DFT results

Formula, Symmetry, Case, Method, Result
AlCoLiNb, "F-43m, No. 216", -, HSE, calculated lowest direct bandgap 1.57 eV; calculated SOC-corrected band gap 0.92 eV
rhombohedral AlF₃ (01-12)/α-ZnAl₂S₄ (100) heterojunction, -, -, r²SCAN+rVV10 with HSE06 band edges, valence band discontinuity ΔEv (positive if higher in the film) -4.59 eV; conduction band discontinuity ΔEc (positive if higher in the film) 2.75 eV
Ba2CaSeO6, Fm-3m, electrons, HSE06 with spin–orbit coupling, Seebeck coefficient α for a doping density of 1e+18/cm³ at 900 K -559 μV K⁻¹; Seebeck coefficient α for a doping density of 1e+19/cm³ at 900 K -363 μV K⁻¹; Seebeck coefficient α for a doping density of 1e+20/cm³ at 900 K -182 μV K⁻¹; Seebeck coefficient α for a doping density of 1e+21/cm³ at 900 K -94 μV K⁻¹
CuNiTe, F-43m, -, r²SCAN, "ħω_p (intraband, unscreened) 5.64 eV; energy of the lowest plasmon mode 17.12 eV; solar-weighted absorptance of an optically thick sample 47 %; daylight transmittance of a 10 nm film 41 %; interband ε2 averaged over 800–2500 nm 7.4"
Br₆LiRb₂U, "Fm-3m, No. 225", -, r²SCAN+U, electron density-of-states effective mass 1.4 m₀; electron effective density of states (Nc) at room temperature 4.3e+19 cm⁻³; separation between the lowest conduction band and the next one of the same spin 0.01 eV; energy separation to the opposite-spin conduction band minimum 0.04 eV; effective mass of holes 41 m₀; DOS effective mass m*_DOS (holes) 15 m₀
Ca₂HN₂, "C2/c, No. 15", -, r²SCAN, DOS near EF (about ±0.4 eV) 0.333 states/eV per atom; highest Gamma-point phonon wavenumber of the calculated cell 1274 1/cm
MgPd6Pt5, Cmmm, -, r²SCAN, mean atomic volume 15.1 A^3/atom
Ag₄Ga₃Mg, "C2/m, No. 12", -, r²SCAN, Im ε_inter at ħω = 0.5 eV 122; Im ε_inter at ħω = 0.75 eV 69; Im ε_inter at ħω = 1 eV 51; Im ε_inter at ħω = 1.25 eV 35; Im ε_inter at ħω = 1.5 eV 24; Im ε_inter at ħω = 2 eV 16
AsCaPRb₂Sr, "Pm, No. 6", +3% uniaxial deformation along [100], HSE, lattice parameter along the a axis 8.127 Å; b lattice parameter 5.216 Å; unit-cell parameter c 10.43 Å; theoretical density 3.039 g/cc; average nearest-neighbor distance 3.166 Å; distance from arsenic to the closest atom in its first coordination shell 3.053 Å
(001)-oriented BNOSr surface, "P2₁/c, No. 14", "outermost layer O, subsurface O and Sr₂B₂N, from the bulk band edges", HSE, surface ionization potential (IP) 5.74 eV
nickel orthotitanate, "Fd-3m, No. 227", -, r²SCAN+DMFT at 600 K, magnetic-ion contribution to the states at the poorer edge of the DMFT gap (0 if there is no gap or a wide band sets it) 3 %
MgO₅V₂, "Cmcm, No. 63", "+3.38% shear, axes [001] and [100]", r²SCAN, average nearest-neighbor distance 1.803 Å; distance from vanadium to the closest atom in its first coordination shell 1.633 Å; longest center-to-vertex distance in the V coordination polyhedron 1.633 Å